{"formula": "Y17Mg11Pt8", "sg": "Pmmm", "xc": "DFT-r2SCAN", "energy above the ground-state hull [meV per atom]": 6, "cohesive energy [eV atom⁻¹]": 4.44, "N(EF) [per eV per atom]": 0.73, "γ_band [mJ/(mol K²)]": 61.6, "mass density [g cm⁻³]": 6.12, "formation enthalpy with spin-orbit coupling [eV atom⁻¹]": -0.697}